Calculated properties

r2SCAN meta-GGA predicts that CaRh3C (space group Pm-3m, #221) has a unit cell volume of 70.60 Å³ and a number of formula units Z of 1.
r2SCANh gives Y-123 (Y-123) a unit cell volume of 171.7 Å³, a number of formula units Z of 1 and a volume per atom of 13.21 Å³.